Within PBEsol, hexagonal AlCo₆P₄ (P6̄m2) is found to have a calculated band-gap energy of 0.00 eV.
La6Fe9Al4As (I4/mcm) was studied in r2SCAN, where its nearest-neighbour Fe–Fe distance equals 2.44 Å, its minimum Fe–Al interatomic distance equals 2.56 Å, its minimum La–Fe interatomic distance equals 3.19 Å and its minimum La–As interatomic distance equals 3.35 Å.
tetragonal NiTi₂W₃ (P4/mmm) was studied in BEEF-vdW, where its crystal density equals 12.70 g/cc, its decomposition energy ΔEd (compound minus competing phases) equals 36 meV per atom and its D(EF) equals 0.70 per eV per atom.
CoPdPt2O6 (Cmmm) was studied in r²SCAN+U and HSE06, where its frequency of the strongest IR mode equals 617 cm^-1, its infrared intensity IIR of the strongest IR-active phonon equals 1471 km/mol, its total IR intensity equals 3789 km/mol and its highest longitudinal-optic (LO) polar mode frequency equals 735 cm^-1.
Within r2SCAN, YScMn2Ge2C (Cm) is found to have an intraband plasma frequency of 2.02 eV, an rms Fermi velocity ⟨v_F²⟩^(1/2) of 2.57 ×10⁵ m/s, a bulk resistivity × electron mean free path of 32.9 ×10⁻¹⁶ Ω m², an ωp,min of 1.01 eV, a maximum plasma energy ħω_p of 2.78 eV and a product of bulk resistivity and mean free path (ρ0λ) along the optimal axis of 18.7 ×10⁻¹⁶ Ω m².
Within PBEsol+SOC, trigonal Al₂Ge₂Y (P3̄m1) is found to have a density of states within about 0.2 eV of the Fermi energy of 0.319 states/eV per atom.
monoclinic Al₂As₄Ba₂Sr (C2/m) (at 300 kelvin) was studied in r²SCAN+rVV10, where its phonon frequency below which 50% of the heat is carried for a grain size of 100 nm equals 56 cm^-1 and its phonon frequency below which 90% of the heat is carried for a grain size of 100 nm equals 138 cm^-1.
Within r²SCAN and r²SCAN+rVV10, orthorhombic In₅P₃S₃ (Pmm2) is found to have a highest longitudinal-optic (LO) polar mode frequency of 380 cm^-1.